Q: What does DFT (r2SCAN) give for Pd3SrO4 in No. 223?
A: The 50 K vibrational entropy is 8.8 J/(mol K), the 100 K vibrational entropy is 40.8 J/(mol K), the 200 K vibrational entropy is 110.4 J/(mol K), the 298 K vibrational entropy is 169.6 J/(mol K), the 600 K vibrational entropy is 292.8 J/(mol K) and the 1000 K vibrational entropy is 391.2 J/(mol K).

Task: estimate the r2SCAN+rVV10 result for CaYBiSe4 in P2/m.
Answer: 50 K vibrational entropy 37.8 J/(mol K), 100 K vibrational entropy 108.5 J/(mol K), 200 K vibrational entropy 211.4 J/(mol K), 298 K vibrational entropy 277.9 J/(mol K), 600 K vibrational entropy 397.6 J/(mol K) and 1000 K vibrational entropy 485.8 J/(mol K)

Q: What does r2SCAN+U give for CaNi3(P2O7)2 in P21/c?
A: The 50 K vibrational entropy is 15 J/(mol K), the 100 K vibrational entropy is 73 J/(mol K), the 200 K vibrational entropy is 218 J/(mol K), the 298 K vibrational entropy is 343 J/(mol K), the 600 K vibrational entropy is 638 J/(mol K) and the 1000 K vibrational entropy is 893 J/(mol K).

Q: What does DFT (r2SCAN) give for LuPrO3 perovskite?
A: The 50 K vibrational entropy is 11.5 J/(mol K), the 100 K vibrational entropy is 37.0 J/(mol K), the 200 K vibrational entropy is 85.0 J/(mol K), the 298 K vibrational entropy is 123.5 J/(mol K), the 600 K vibrational entropy is 202.0 J/(mol K) and the 1000 K vibrational entropy is 263.5 J/(mol K).

Q: What does r2SCAN+U give for Mg6MnO8 in Fm-3m?
A: The 50 K vibrational entropy is 3 J/(mol K), the 100 K vibrational entropy is 22 J/(mol K), the 200 K vibrational entropy is 106 J/(mol K), the 298 K vibrational entropy is 200 J/(mol K), the 600 K vibrational entropy is 418 J/(mol K) and the 1000 K vibrational entropy is 600 J/(mol K).

Q: What does DFT (r2SCAN) give for PrNi2 in Fd-3m?
A: The 50 K vibrational entropy is 13.2 J/(mol K), the 100 K vibrational entropy is 41.4 J/(mol K), the 200 K vibrational entropy is 84.6 J/(mol K), the 298 K vibrational entropy is 112.5 J/(mol K), the 600 K vibrational entropy is 163.8 J/(mol K) and the 1000 K vibrational entropy is 201.9 J/(mol K).
As measured, it has a standard entropy of 136.58 J/(mol K) (298.15 K, heat capacity integration).

Q: What does r2SCAN+rVV10 give for Sr4OBr6 in No. 186?
A: The 50 K vibrational entropy is 77 J/(mol K), the 100 K vibrational entropy is 198 J/(mol K), the 200 K vibrational entropy is 360 J/(mol K), the 298 K vibrational entropy is 463 J/(mol K), the 600 K vibrational entropy is 650 J/(mol K) and the 1000 K vibrational entropy is 790 J/(mol K).

Q: What does DFT (r2SCAN) give for Pb2K2Ge2O7 in No. 147?
A: The 50 K vibrational entropy is 60 J/(mol K), the 100 K vibrational entropy is 143 J/(mol K), the 200 K vibrational entropy is 274 J/(mol K), the 298 K vibrational entropy is 372 J/(mol K), the 600 K vibrational entropy is 571 J/(mol K) and the 1000 K vibrational entropy is 729 J/(mol K).

Task: estimate the DFT (r2SCAN) result for Heusler SnTiCo2 in No. 225.
Answer: 50 K vibrational entropy 6.0 J/(mol K), 100 K vibrational entropy 30.0 J/(mol K), 200 K vibrational entropy 79.2 J/(mol K), 298 K vibrational entropy 114.8 J/(mol K), 600 K vibrational entropy 181.6 J/(mol K) and 1000 K vibrational entropy 232.0 J/(mol K)

Q: What does DFT (r2SCAN) give for MnZn2CuS4 in No. 121?
A: The 50 K vibrational entropy is 26.4 J/(mol K), the 100 K vibrational entropy is 79.2 J/(mol K), the 200 K vibrational entropy is 173.6 J/(mol K), the 298 K vibrational entropy is 243.2 J/(mol K), the 600 K vibrational entropy is 375.2 J/(mol K) and the 1000 K vibrational entropy is 475.2 J/(mol K).

Task: estimate the DFT (r2SCAN) result for ThB4O8 in C2/c.
Answer: 50 K vibrational entropy 8 J/(mol K), 100 K vibrational entropy 27 J/(mol K), 200 K vibrational entropy 81 J/(mol K), 298 K vibrational entropy 136 J/(mol K), 600 K vibrational entropy 289 J/(mol K) and 1000 K vibrational entropy 433 J/(mol K)

Task: estimate the DFT (r2SCAN) result for M'-lutetium tantalate (LuTaO4) in No. 13.
Answer: 50 K vibrational entropy 9.6 J/(mol K), 100 K vibrational entropy 33.6 J/(mol K), 200 K vibrational entropy 82.2 J/(mol K), 298 K vibrational entropy 123.0 J/(mol K), 600 K vibrational entropy 211.8 J/(mol K) and 1000 K vibrational entropy 284.4 J/(mol K)

Q: What does DFT (r2SCAN) give for iridium disulfide (IrS2) in No. 62?
A: The 50 K vibrational entropy is 3.6 J/(mol K), the 100 K vibrational entropy is 15.6 J/(mol K), the 200 K vibrational entropy is 44.1 J/(mol K), the 298 K vibrational entropy is 67.5 J/(mol K), the 600 K vibrational entropy is 115.5 J/(mol K) and the 1000 K vibrational entropy is 152.7 J/(mol K).
Experiment gives IrS2 (Pnma) a standard entropy of 69 J/(mol K) (orthorhombic, 298 K).

Task: estimate the DFT (r2SCAN) result for Pt2LaB in No. 180.
Answer: 50 K vibrational entropy 25.2 J/(mol K), 100 K vibrational entropy 62.8 J/(mol K), 200 K vibrational entropy 113.6 J/(mol K), 298 K vibrational entropy 147.6 J/(mol K), 600 K vibrational entropy 212.8 J/(mol K) and 1000 K vibrational entropy 262.4 J/(mol K)

Task: estimate the r2SCAN+U result for BaCo2P2O8 in No. 148.
Answer: 50 K vibrational entropy 18 J/(mol K), 100 K vibrational entropy 62 J/(mol K), 200 K vibrational entropy 156 J/(mol K), 298 K vibrational entropy 237 J/(mol K), 600 K vibrational entropy 416 J/(mol K) and 1000 K vibrational entropy 568 J/(mol K)

Task: estimate the DFT (r2SCAN) result for PrSr2SbO6 in No. 14.
Answer: 50 K vibrational entropy 20 J/(mol K), 100 K vibrational entropy 69 J/(mol K), 200 K vibrational entropy 163 J/(mol K), 298 K vibrational entropy 239 J/(mol K), 600 K vibrational entropy 394 J/(mol K) and 1000 K vibrational entropy 517 J/(mol K)

Q: What does DFT (r2SCAN) give for SnCu2S2 in No. 6?
A: The 50 K vibrational entropy is 41.5 J/(mol K), the 100 K vibrational entropy is 89.5 J/(mol K), the 200 K vibrational entropy is 157.5 J/(mol K), the 298 K vibrational entropy is 203.5 J/(mol K), the 600 K vibrational entropy is 287.5 J/(mol K) and the 1000 K vibrational entropy is 351.0 J/(mol K).

Q: What does r2SCAN+rVV10 give for orthorhombic silicon diarsenide (SiAs2)?
A: The 50 K vibrational entropy is 10.2 J/(mol K), the 100 K vibrational entropy is 29.4 J/(mol K), the 200 K vibrational entropy is 63.3 J/(mol K), the 298 K vibrational entropy is 88.5 J/(mol K), the 600 K vibrational entropy is 137.4 J/(mol K) and the 1000 K vibrational entropy is 174.9 J/(mol K).

Task: estimate the r2SCAN+rVV10 result for vacancy-ordered double perovskite rubidium hexabromotitanate(IV) (Rb2TiBr6).
Answer: 50 K vibrational entropy 99.0 J/(mol K), 100 K vibrational entropy 207.0 J/(mol K), 200 K vibrational entropy 344.7 J/(mol K), 298 K vibrational entropy 430.2 J/(mol K), 600 K vibrational entropy 585.0 J/(mol K) and 1000 K vibrational entropy 699.3 J/(mol K)

Task: estimate the r2SCAN+rVV10 result for C2H6KN4O4P in Fdd2.
Answer: 50 K vibrational entropy 23 J/(mol K), 100 K vibrational entropy 70 J/(mol K), 200 K vibrational entropy 157 J/(mol K), 298 K vibrational entropy 230 J/(mol K), 600 K vibrational entropy 410 J/(mol K) and 1000 K vibrational entropy 581 J/(mol K)

Task: estimate the DFT (r2SCAN) result for Ca3ScRhO6 in R-3c.
Answer: 50 K vibrational entropy 8 J/(mol K), 100 K vibrational entropy 43 J/(mol K), 200 K vibrational entropy 134 J/(mol K), 298 K vibrational entropy 213 J/(mol K), 600 K vibrational entropy 382 J/(mol K) and 1000 K vibrational entropy 517 J/(mol K)

Task: estimate the DFT (r2SCAN) result for Ti3PtSr4O12 in No. 83.
Answer: 50 K vibrational entropy 28 J/(mol K), 100 K vibrational entropy 112 J/(mol K), 200 K vibrational entropy 290 J/(mol K), 298 K vibrational entropy 434 J/(mol K), 600 K vibrational entropy 740 J/(mol K) and 1000 K vibrational entropy 986 J/(mol K)

Task: estimate the r2SCAN+U result for A-site-ordered perovskite Fe4Cu3ErO12.
Answer: 50 K vibrational entropy 24 J/(mol K), 100 K vibrational entropy 86 J/(mol K), 200 K vibrational entropy 236 J/(mol K), 298 K vibrational entropy 372 J/(mol K), 600 K vibrational entropy 670 J/(mol K) and 1000 K vibrational entropy 914 J/(mol K)

Task: estimate the DFT (r2SCAN) result for IrBa2O6 in No. 186.
Answer: 50 K vibrational entropy 31.5 J/(mol K), 100 K vibrational entropy 85.5 J/(mol K), 200 K vibrational entropy 172.8 J/(mol K), 298 K vibrational entropy 239.4 J/(mol K), 600 K vibrational entropy 378.9 J/(mol K) and 1000 K vibrational entropy 488.7 J/(mol K)